Simulation summary

Ta₄CuGe [#97] was studied in r2SCAN, where its shear modulus μ equals 134 GPa, its modulus of elasticity equals 333 GPa, its Poisson ratio equals 0.25, its D_calc equals 14.6 g cm⁻³, its bulk modulus equals 218 GPa and its universal anisotropy index A^U equals 0.13.
Within r2SCAN+U, RbNa₂NpI₆ [#146] is found to have a distance to the convex hull of 28 meV/atom and a D_calc of 4.24 g cm⁻³.
Within PET-OMat-S+D3(BJ) (machine-learned potential), Zn2SiO4 [I-42m] is found to have an incompressibility of 102 GPa.
Zn2Sn2SbP3 [C2] was studied in r2SCAN with spin–orbit coupling (remark: The undoped crystal's own electrons and holes change the coefficient by 10 μV/K or more up to 10¹⁸ per cm³ at 900 K, and the second set's often at heavier doping and lower temperature too. Those values hang on the gap, and on giving electrons and holes the same relaxation time. r2SCAN usually makes a gap too narrow. HSE06 gives these bands a gap of 1.00 eV), where its σ/τ (undoped, best-conducting axis, 600 K) equals 0.0063 ×10¹⁸ per Ω m s, its σ/τ (undoped, best-conducting axis, 900 K) equals 0.11 ×10¹⁸ per Ω m s, its undoped electrical conductivity normalised by relaxation time τ (second principal axis, 600 K) equals 0.0046 ×10¹⁸ per Ω m s, its undoped electrical conductivity normalised by relaxation time τ (second principal axis, 900 K) equals 0.083 ×10¹⁸ per Ω m s, its undoped σ/τ along the least conducting axis at 600 K equals 0.0034 ×10¹⁸ per Ω m s and its undoped σ/τ along the least conducting axis at 900 K equals 0.059 ×10¹⁸ per Ω m s.